First-principles data

r²SCAN+D4 gives TeCl [#12] a volume of the unit cell of 479.8 Å³ and a number of formula units Z of 8.

r2SCAN gives HgTiTeO₆ [#146] a cell volume V (hexagonal axes) of 330.5 Å³ and a number of formula units Z of 3.

HSE06 gives Rb₄Zn₉Sb₁₄ [#195] a unit-cell volume of 1643 Å³ and a number of formula units Z of 2.

GFN1-xTB (tight binding) gives AlB₃N₄ [#44] (remark: doubtful: it relaxed to a cell whose proportions differ from the given one's by over 8%) a unit cell volume (16 atoms) of 184.1 Å³.

r²SCAN+rVV10 gives Al5As3S3 [P3m1] a unit cell volume of 236.8 Å³ and a number of formula units Z of 1.

r2SCAN gives AgAu₃In₄Sn₄ [#215] a unit cell volume of 295.2 Å³ and a number of formula units Z of 1.

LDA gives PtPb2 [P31m] a unit cell volume of 219.0 Å³, a number of atoms in the cell of 9 and a volume per atom of 24.33 Å³.

r²SCAN+U gives CuCrO₂ [#166] a conventional cell volume (hexagonal axes) of 131.2 Å³, a number of atoms in the cell of 12 and a volume per atom of 10.93 Å³.

PBE predicts that Cu₂Cd₃P₁₀ [#160] has a volume of the unit cell (hexagonal axes, 45 atoms) of 897.2 Å³ and a volume per atom of 19.94 Å³.

PBE+D3(BJ) gives VReS2Se2 [P3m1] a conventional cell volume of 105.0 Å³ and a number of atoms in the cell of 6.

SCAN gives rock-salt LaS [Fm-3m] a unit cell volume of 203.6 Å³ and a number of atoms in the cell of 8.

vdW-DF predicts that CsCl-type FeSi has a unit cell volume (2 atoms) of 22.00 Å³.

r2SCAN predicts that PdHgPb [#216] has a unit cell volume (12 atoms) of 284.2 Å³.

BLYP predicts that AlSb has a volume of the unit cell of 253.9 Å³ and a number of formula units Z of 4.

PET-OMat-S (machine-learned potential) gives Ti₃MoB₄ [#166] a unit cell volume (hexagonal axes) of 273.5 Å³ and a number of atoms in the cell of 24.

BEEF-vdW predicts that Na₂CaZnF₆ [#225] has a cell volume V (40 atoms) of 621.0 Å³ and a volume per atom of 15.53 Å³.